Simulation summary

r²SCAN gives Ra₃Bi₂O₆ (No. 139) a V_zz at the Bi nucleus of -53.2 ×10²¹ V/m², an asymmetry parameter of the electric field gradient at Bi of 0.00, a magnitude of the Bi quadrupole coupling constant of 543 MHz and a highest NQR transition frequency for Bi of 90.5 MHz.